Computed values

With r²SCAN+U, we obtain for CrP3O9 (C2/c) a closest P–O contact distance of 1.49 Å and a closest Cr–O contact distance of 1.95 Å. Calculations on orthorhombic strontium zinc arsenide (Sr2ZnAs2) (Cmc2_1, #36) with r²SCAN with spin–orbit coupling (remark: The undoped crystal's own electrons and holes change the coefficient by 10 μV/K or more up to 10¹⁸ per cm³ at 900 K, and the second set's often at heavier doping and lower temperature too. Those values hang on the gap, and on giving electrons and holes the same relaxation time. r2SCAN usually makes a gap too narrow. HSE06 gives these bands a gap of 1.12 eV) yield a Seebeck coefficient at zero doping and 600 K with 1/τ(E) ∝ DOS(E) of -667 uV/K and a Seebeck coefficient at zero doping and 900 K with 1/τ(E) ∝ DOS(E) of -446 uV/K. Calculations on cubic Be4B6O12S (I-43m, #217) with HSE yield a calculated energy band gap of 9.1 eV. With HSE, we obtain for the Sb_Se defect (next to 1 Mo and 2 Ti) in a sheet of titanium zirconium molybdenum selenide (Ti2ZrMoSe8) (substituted fraction x = 1/16) (remark: doubtful: it includes the strain energy of another functional's geometry) a substitution energy E_sub of 1.6 eV. With r²SCAN, we obtain for RbInW2O8 (P-3m1) an effective mass of holes in the a–b plane of 3.6 m0 and a hole effective mass along [001] of 3.9 m0. With r²SCAN, we obtain for the Zn_Zr^0 defect in cubic intermetallic HfZrZn4 (F-43m, #216) (supercell of 24 atoms) a mean radial displacement of the defect's first coordination shell (positive outward) of 0.002 Å and a maximum change in position of a host atom of 0.123 Å. Calculations on Sr7Mn4O13 (P21/c) with r²SCAN yield an elongation of the Wulff polyhedron of 1.09, a Wulff shape flatness of 1.15, a dominant facet family's share of the equilibrium crystal shape (ECS) area of 20 %, a mean specific surface energy of the Wulff polyhedron of 1.11 J/m², a 5 nm particle formation energy of -2.597 eV atom⁻¹ and a sphericity (Wulff construction) of 0.93. Calculations on monoclinic intermetallic La5Pd5Au2 (C2/m, #12) with r²SCAN yield a La 5d PDOS at EF (states/eV/La atom) of 0.93, a La 4f PDOS at EF (states/eV/La atom) of 0.092, a Pd 4d PDOS at EF (states/eV/Pd atom) of 0.12 and an Au 5d PDOS at EF (states/eV/Au atom) of 0.057. With r²SCAN+rVV10, we obtain for Pnna GeAsSe(001) with a Pmmn CuTe(001) overlayer (remark: this method failed a lab check: work of separation) an ideal work of separation of 0.254 J/m². Calculations on monoclinic Ag2Zn2TeO6 (C2/m, #12) with r²SCAN yield an E above hull of 30 meV/atom, a cohesive energy (E_coh) of 3.60 eV atom⁻¹, a ρ of 6.18 g cm⁻³ and an E_form (SOC) of -1.044 eV atom⁻¹. With r²SCAN+rVV10, we obtain for rhombohedral rubidium bismuth sulfide (RbBiS2) (R-3m, #166) an E above hull of 0.0 meV/atom, a cohesive energy (E_coh) of 3.32 eV atom⁻¹, a ρ of 5.25 g cm⁻³ and an E_form (SOC) of -0.845 eV atom⁻¹. With r²SCAN+rVV10, we obtain for triclinic C11H9Cl2N3O (P-1, #2) a main component Vzz of the EFG tensor at O of -17.9 ×10²¹ V/m², an EFG asymmetry parameter η at the O site of 0.29, a modulus of the oxygen nuclear quadrupole coupling e²Qq/h of 11.1 MHz and a highest O NQR frequency of 3.28 MHz. Calculations on orthorhombic palladium rhenium oxide (PdRe2O8) (C222_1, #20) with derived from G0W0@r²SCAN yield a calculated minimum direct G0W0 band gap without excitonic effects of 3.26 eV. Calculations on tetragonal nickel copper silicide (Ni3Cu4Si6) (P-4m2, #115) (non-spin-polarized) with r²SCAN yield a volume per atom of 13 A^3/atom. With r²SCAN, we obtain for the (110) surface plane of tetragonal intermetallic Ca5Ag4Zn (P4/mmm, #123) (10.3 Å slab) a vacuum work function of 2.9 eV. With HSE, we obtain for orthorhombic Ag(OH)F (P2_12_12_1, #19) a calculated smallest direct gap of 1.80 eV. Calculations on monoclinic Pb5SnS5Se (Pm, #6) (under uniaxial strain of +1% in the [100] direction) with HSE yield a lattice parameter a of 7.432 Å, a lattice parameter b of 4.220 Å, a c of 10.34 Å, a ρ of 7.136 g cm⁻³, an average nearest-neighbor distance ⟨dNN⟩ of 2.843 Å and a shortest Se nearest-neighbour distance of 2.974 Å. With r²SCAN with hybrid band edges, we obtain for the a-PTaO5/4H-SiC interface (remark: a learned potential made the glass; this method failed a lab check: barrier for electrons) a conduction-band offset ΔEc (insulator minus the semiconductor) of 1.47 eV. Calculations on hexagonal Nd5Si3C (P6_3/mcm, #193) with r²SCAN yield a mean Bader charge on neodymium atoms of 1.47 e, a mean Bader charge on silicon atoms of -1.80 e and a mean Bader charge on carbon atoms of -1.92 e. Calculations on tetragonal CsCaHF2 (P4/mmm, #123) with r²SCAN with spin–orbit coupling yield a valence-band spin splitting Δv of 0.00 meV, a k-linear spin-splitting coefficient of the valence band of 0.00 eV Å, a spin-orbit-induced spin splitting in the conduction band of 0.00 meV and a spin-splitting parameter α of the conduction band of 0.00 eV Å. Calculations on orthorhombic strontium vanadium oxide (Sr5V6O18) (Pmmm, #47) with r²SCAN yield a largest local moment of 0.49 μ_B, a net magnetization of 0.00 T, an absolute DOS spin polarization at EF of 0.00 % and a lowest energy among non-FM spin configurations, referenced to FM of -5 meV per magnetic atom. Calculations on the Zn 2p core level of kesterite Ag2ZnSiSe4 (reference: zinc, in space group 194) with r²SCAN yield a core-level-to-VBM binding energy difference of 1021.45 eV, a core-electron binding energy shift (ΔCEBE) of -0.35 eV, a core-level shift in the initial-state approximation of -1.40 eV and a relaxation contribution to the binding energy shift of 1.05 eV. With r²SCAN+rVV10, we obtain for rhombohedral gallium chromium vanadium telluride (GaCr3VTe8) (R3m, #160) (remark: may be too low, without LO-TO splitting) a maximum phonon frequency of 241 cm-1. Calculations on AgZn2InS4 (I-4) with HSE yield a magnetization M of 0.0 μB per atom.